r²SCAN run on Ru4Ir3RhCo6 (space group Pm) finished: electronic density of states near the Fermi level (within about 0.4 eV) = 1.006 states/eV per atom, spin polarization around the Fermi energy = -31.76 %, largest local spin magnetic moment μ_spin = 2.025 μ_B
v2-sregTM run on Ti₂Pd₃Te₈Se₂ (space group P3m1), Zr on the Ti site (ZrTi) (next to 3 Se and 3 Te), 1/6 substitution finished: electronic density of states near the Fermi level (within about 0.4 eV) = 0.570 states/eV per atom
r²SCAN run on Ti₂NbAl₃ (space group Cmmm), In on the Al site (InAl) (next to 4 Al, 2 Nb and 6 Ti), 1/18 substitution finished: electronic density of states near the Fermi level (within about 0.4 eV) = 0.617 states/eV per atom
BEEF-vdW run on Cu₄PbGeS₄Se₂ (space group Cm) finished: electronic density of states near the Fermi level (within about 0.4 eV) = 0.343 states/eV per atom